{"formula": "orthorhombic yttrium chromite", "xc": "DFT-r2SCAN", "maximum altermagnetic spin splitting [eV]": 0.10, "average AM spin splitting [eV]": 0.016, "altermagnetic (AM) stabilisation energy ΔE = min(E_non-AM) − min(E_AM) [meV per magnetic atom]": 4.4}
{"formula": "RuLaSi2", "sg": "P21/m, #11", "xc": "DFT-r2SCAN", "ρ [g/cm^3]": 6.43, "formation energy ΔE_cp relative to the most competing phases [meV per atom]": -25, "density of states at the Fermi energy [per eV per atom]": 0.42}
{"formula": "Mo2Cs3Cl9", "sg": "R3m, #160", "xc": "r2SCAN+rVV10", "largest atom-resolved magnetic moment [μ_B]": 1.68, "volume magnetization μ_0M [T]": 0.00}
{"formula": "BiCdCaSrAs", "sg": "Cmc21, #36", "xc": "HSE06 with spin-orbit coupling", "HSE06 valence-band-edge Rashba constant [eV Å]": 1.29, "overall uniaxial spin fraction at the conduction band minimum in HSE06 [%]": 93, "direct–fundamental bandgap difference ΔE_g in HSE06 with SOC [eV]": 0.01, "overall single-axis fraction of the VBM spin texture (HSE06) [%]": 91, "valence-band-edge valley splitting calculated with HSE06 [meV]": 0.000}